First-principles data

[r2SCAN with HSE06 band edges] Ca2GeSiN4 (I-4, No. 82), Si vacancy (V_{Si}): transition level above valence band (-3/-4) = 3.08 eV, transition level below conduction band (-3/-4) = 1.93 eV
[DD-RSH-CAM] orthorhombic BaNb2O6 (C222_1, No. 20), O vacancy (V_{O}), site 8c at -0.0 0.16 0.61 (remark: further charges may be stable; The perfect crystal gains by a distortion that a defect or a carrier set off in another calculation, so it is probably unstable at 0 K, and these numbers are for the undistorted form): transition level above valence band (+2/+1) = 4.75 eV, transition level below conduction band (+2/+1) = 0.72 eV
[HSE06] MgGa2SiAs4 (I-42m, No. 121), Sn replacing Ga (Sn_{Ga}): transition level above valence band (+1/0) = 1.54 eV, transition level below conduction band (+1/0) = 0.01 eV
[HSE06] Ba3NF3 (P2_1/m, No. 11), O replacing N (O_{N}): transition level above valence band (+1/0) = 2.26 eV, transition level below conduction band (+1/0) = 0.01 eV
[HSE06] CaGa2As2 (R-3m), Si on As's site: transition level above valence band (0/-1) = 0.00 eV, transition level below conduction band (0/-1) = 0.40 eV
[DD-RSH-CAM] monazite-type BiPO4 (P21/c), C on O's site, site 4e at 0.35 0.6 0.04 (remark: further charges may be stable): transition level above valence band (+4/0) = 3.61 eV, transition level below conduction band (+4/0) = 2.88 eV, transition level above valence band (0/-2) = 3.62 eV, transition level below conduction band (0/-2) = 2.87 eV
[DD-RSH-CAM] cubic KY3F10, H interstitial (H_{i}): transition level above valence band (+1/-1) = 8.73 eV, transition level below conduction band (+1/-1) = 4.14 eV
[r2SCAN+rVV10 with HSE06 band edges] AgAlTeSe (I2_12_12_1, No. 24), Te vacancy (V_{Te}) (remark: further charges may be stable): transition level above valence band (+2/0) = 0.51 eV, transition level below conduction band (+2/0) = 1.56 eV, transition level above valence band (0/-2) = 1.42 eV, transition level below conduction band (0/-2) = 0.65 eV
[HSE06] zincblende SiGe (F-43m, No. 216), C replacing Si next to the Si vacancy (C_{Si}–V_{Si}), an ordered alloy (remark: C_Si–v_Si(-2) can rearrange into a lower defect; C_Si–v_Si(-3) can rearrange into a lower defect; C_Si–v_Si can rearrange into a lower defect; at or just beyond a band edge in HSE06): transition level above valence band (-2/-3) = 1.11 eV, transition level below conduction band (-2/-3) = -0.02 eV
[HSE06] YP5 (P2_1/m, No. 11), C replacing P (C_{P}), site 4f at 0.38 0.59 0.05: transition level above valence band (+1/0) = 0.27 eV, transition level below conduction band (+1/0) = 0.43 eV, transition level above valence band (0/-1) = 0.32 eV, transition level below conduction band (0/-1) = 0.39 eV
[r2SCAN with HSE06 band edges] Na6CdCl8 (Fm-3m), Ag on Cd's site (remark: further charges may be stable): transition level above valence band (+1/0) = 0.98 eV, transition level below conduction band (+1/0) = 4.62 eV, transition level above valence band (0/-1) = 2.27 eV, transition level below conduction band (0/-1) = 3.32 eV
[HSE06] cotunnite-type CaH2 (Pnma, No. 62), Ca vacancy (V_{Ca}): transition level above valence band (+2/0) = 1.71 eV, transition level below conduction band (+2/0) = 2.34 eV, transition level above valence band (0/-2) = 2.40 eV, transition level below conduction band (0/-2) = 1.65 eV